Compound	Space group	Theory	DOS at E_F [per eV per atom]
Ca₃AgAl₃Ge₂	P-62m	r2SCAN	0.16